First-principles data

revTPSS run on WHfC2 (space group P6_3/mmc, hexagonal) finished: E_f = -0.64 eV atom⁻¹
DFT-r2SCAN run on CoWSi (space group Pnma, orthorhombic) finished: W 5d PDOS at E_F (states/eV/W atom) = 0.60, Co 3d PDOS at E_F (states/eV/Co atom) = 0.68, Si 3p PDOS at E_F (states/eV/Si atom) = 0.085
DFT-r2SCAN run on Ir2SrGe2 (space group I4/mmm, tetragonal) finished: superconducting transition temperature for μ* = 0.10 = 0.00 K, superconducting transition temperature for μ* = 0.16 = 0.00 K
r2SCAN+rVV10 run on BaAg2GeSeS3 (space group P1), (1-11) surface, ending in 2 S over BaAg2Ge, from the bulk band edges finished: surface ionisation energy = 4.83 eV
r2SCAN+rVV10 run on CdCaRb2As2 (space group P-4m2, tetragonal) finished: energy above the hull (EAH) = 0.0 meV per atom, cohesive energy = 2.73 eV atom⁻¹, ρ = 4.24 g/cm3
r2SCAN+rVV10 run on Cs5GeAs3 (space group Pnma), at 300 K finished: phonon frequency at 50% of cumulative κ_lat (grain size 100 nm) = 20 1/cm, phonon frequency at 90% of cumulative κ_lat (grain size 100 nm) = 76 1/cm
r2SCAN+rVV10 run on SnCuSb (space group P3m1, trigonal) finished: average volume per atom = 22.6 Å³/atom
HSE06 with spin–orbit coupling run on Cu5YBa2S6 (space group C2/m, monoclinic) finished: ratio of electrical conductivity to relaxation time at 900 K without doping = 8e-05 ×10¹⁸ per Ω m s
DFT-r2SCAN run on Si(001)/Er3Si5(11-21) heterointerface with Ga atoms occupying Si sites, 1.69·10¹⁴ at./cm² (remark: an idealized interface; this method failed its lab check) finished: interfacial interstitial energy relative to the main interface site = 0.00 eV, relative energy (Si site in bulk-like Er3Si5 vs. main interface site) = 0.09 eV
r2SCAN with HSE06 band edges run on BeCN2 (space group I-42d, tetragonal), lithium at the beryllium position (remark: further charges may be stable) finished: zero-phonon line for electron capture in charge state 0 = 4.47 eV, relaxation energy E_rel (electron capture, initial charge 0) = 0.93 eV, mean phonon energy of the q → q − 1 electron-capture transition with q = 0 = 79 meV, lower limit of the Huang-Rhys parameter for electron capture at q = 0 = 11.8, classical energy barrier to non-radiative electron capture by the defect in charge state 0 = 3.35 eV, E_em (radiative e⁻ capture, initial charge 0) = 3.54 eV
DFT-r2SCAN run on Li2AgIn8 (space group P4/mmm) finished: bulk resistivity times mean free path along the axis where the product is largest = 13.0 ×10⁻¹⁶ Ω m²
r2SCAN with spin–orbit coupling run on SnInLiCl6 (space group P-31c, trigonal) finished: SOC-induced valence-band spin splitting = 0.00 meV, k-linear spin-splitting coefficient of the valence band = 0.00 eV Å, CB spin splitting = 0.00 meV, linear spin-splitting coefficient of the conduction band = 0.00 eV Å
r2SCAN+rVV10 with HSE06 band edges run on Ni(001)–X1 oxyorthosilicate-type La2SiO5(−101) interface finished: barrier height Φ_Bn = 2.82 eV
DFT-r2SCAN run on PtPd2Ni6 (space group P4_2/mnm, tetragonal) finished: calculated E_g = 0.00 eV
r2SCAN, with independent particles run on Al3Mo4Ge5 (space group Pm, monoclinic) finished: film k at 365 nm = 2.27, film refractive index at 365 nm = 3.88
DFT-r2SCAN run on GaPtHfMg (space group F-43m, cubic) finished: E_f = -0.71 eV atom⁻¹
DFT-r2SCAN run on Pd6MnY (space group P4/mmm, tetragonal) finished: Y-site V_zz = -0.50 ×10²¹ V/m², EFG asymmetry parameter η at the Y site = 0.00, Mn-site V_zz = -0.38 ×10²¹ V/m², EFG asymmetry parameter η at the Mn site = 0.00, magnitude of the Mn quadrupole coupling constant = 3.04 MHz, frequency of the uppermost Mn NQR line = 0.912 MHz
r2SCAN+rVV10 run on Zr2TeSe3 (space group C2/m) finished: C44 = 35.7 GPa, C55 = 24.4 GPa, C66 = 14.9 GPa, C15 = -7.1 GPa, C25 = -4.3 GPa, C35 = -24.9 GPa
DFT-r2SCAN run on Tl2AgRhF6 (space group Fm-3m) finished: mean Bader basin volume V_Bader of Tl = 27.6 Å^3, mean Bader basin volume V_Bader of Ag = 16.9 Å^3, mean Bader basin volume V_Bader of Rh = 11.7 Å^3, mean Bader basin volume V_Bader of F = 13.2 Å^3
DFT-r2SCAN run on Ga2AlSb3 (space group Cm) finished: calculated E_g = 0.60 eV
r2SCAN+rVV10 run on CuLa2Se (space group Cmcm, orthorhombic) finished: CIE L* = 66, a* value = 5, CIE b* = 6, chroma in the CIE L*a*b* colour space = 8
DFT-r2SCAN run on ScTaIr6 (space group P4/mmm) (remark: metallic, and in good metals electrons carry most of the heat) finished: K/μ = 1.75, longitudinal acoustic velocity = 5.26 km/s, shear-wave speed c_s = 3.00 km/s, average sound velocity = 3.33 km/s, T_D = 403 K, theoretical minimum κ_L = 1.0 W/m·K
r2SCAN+rVV10 run on CdRb3Br5 (space group I4/mcm, tetragonal) finished: m*_DOS (electrons) = 0.45 m_e, conduction-band effective DOS at 300 K = 7.7e+18 per cm³, splitting between the lowest and second-lowest conduction bands = 1.02 eV, hole eff. mass = 4.9 m_e, hole DOS mass m_dh = 3.6 m_e, hole effective density of states (Nv) at 300 K = 1.7e+20 per cm³
r2SCAN shifted to the HSE06 gap run on FrScSe2O8 (space group P-3, trigonal) finished: long-wavelength refractive index = 1.66, optical dielectric constant = 2.75, index of refraction at 589 nm = 1.68, long-wavelength Δn = 0.005, birefringence value (Δn) at λ = 589 nm = 0.004, Abbe number V_d = 51